| compound | symmetry | functional | result |
|---|---|---|---|
| TlAs2O6 | P-31m | r2SCAN | electron mass (in the ab plane) 0.33 m_e; electron mass (along c) 0.26 m_e |
| strontium gadolinium molybdenum oxide Sr2GdMoO6 | P2_1/c | r²SCAN+U | electron mass (at 26° from [101]) 1.6 m_e; electron mass (along b) 1.8 m_e; electron mass (at 9° from [10−1]) 1.9 m_e |
| C4H14N12O2 | P2_1/c | r²SCAN+rVV10 | electron mass (at 14° from the normal to the ab plane) 4.0 m_e; electron mass (along b) 7.9 m_e; electron mass (at 14° from a) 17 m_e |
| Bi3InTe6 | Cmc21 | r²SCAN+rVV10 | electron mass (along a) 0.089 m_e; electron mass (along b) 0.27 m_e; electron mass (along c) 1.3 m_e |
| orthorhombic SiAs2 | Pbam | r²SCAN+rVV10 | electron mass (along c) 0.13 m_e; electron mass (along b) 0.74 m_e; electron mass (along a) 1.0 m_e |
| lanthanum hafnium oxide | Cmc2_1 | r2SCAN | electron mass (along a) 0.75 m_e; electron mass (along c) 6.5 m_e; electron mass (along b) 8.3 m_e |
| Ba2PN3 | Cmcm | r2SCAN | electron mass (along b) 0.55 m_e; electron mass (along a) 0.67 m_e; electron mass (along c) 0.91 m_e |
| ErHoCF2 | P3m1 | r2SCAN | electron mass (in the ab plane) 0.46 m_e; electron mass (along c) 0.86 m_e |
| gallium chromium iridium oxide GaCrIrO6 | P4_2nm | r²SCAN+U | electron mass (in the ab plane) 4.4 m_e; electron mass (along c) 4.8 m_e |
| manganese iron gallium oxide Mn2FeGaO6 | P1 | r²SCAN+U | electron mass (at 12° from [1−1−1]) 0.98 m_e; electron mass (at 15° from [110]) 1.6 m_e; electron mass (at 22° from [1−11]) 3.4 m_e |
| C14H24Si2 | C2/m | r²SCAN+rVV10 | electron mass (at 3° from c) 1.3 m_e; electron mass (along b) 9.6 m_e; electron mass (at 3° from the normal to the bc plane) 12 m_e |
| cesium bismuth beryllium chloride CsBiBeCl6 | P3 | r²SCAN+rVV10 | electron mass (in the ab plane) 2.4 m_e; electron mass (along c) 2.1 m_e |
| barium magnesium oxide BaMg2O3 | Immm | r2SCAN | electron mass (along a) 0.37 m_e; electron mass (along b) 0.64 m_e; electron mass (along c) 0.95 m_e |
| C18H20N6O6 | P-1 | r²SCAN+rVV10 | electron mass (at 17° from [1−10]) 4.4 m_e; electron mass (at 12° from [101]) 5.5 m_e; electron mass (at 5° from [11−1]) 14 m_e |
| CoBaIO6 | P312 | r2SCAN | electron mass (in the ab plane) 1.8 m_e; electron mass (along c) 7.2 m_e |
| V2O4F | Cc | r²SCAN+U | electron mass (along c) 0.95 m_e; electron mass (along b) 20 m_e; electron mass (normal to the bc plane) 25 m_e |